Computed values

compound  space group  case  theory  remark  result
orthorhombic AgCa2Sr8  No. 71  -  DFT-r2SCAN  -  resistivity–mean free path product along the worst axis 102 ×10⁻¹⁶ Ω m²; charge-current spin polarization Pj -13 %
tetragonal Al2Fe9Nb  No. 123  -  DFT-r2SCAN  -  resistivity–mean free path product along the worst axis 32.8 ×10⁻¹⁶ Ω m²; charge-current spin polarization Pj 13 %
tetragonal AgCuInPd  No. 99  constrained to the PdAuAgCu lattice  DFT-PBEsol  doubtful  mean Fermi velocity ⟨vF⟩ 7.242 10⁵ m/s
hexagonal Hf6NiSb2  No. 189  pair of Ni_Sb and Sb_Ni antisite defects, charge: 0  DFT-r2SCAN  -  formation energy of a close antisite pair 2.37 eV